Calculated properties

1. SbCl2F [No. 40]: r2SCAN+D4 magnetization M 0.00 Bohr magnetons per atom
2. intermetallic Rh8Cu3Ga5 [No. 221]: DFT (r2SCAN) magnetization M 0.00 Bohr magnetons per atom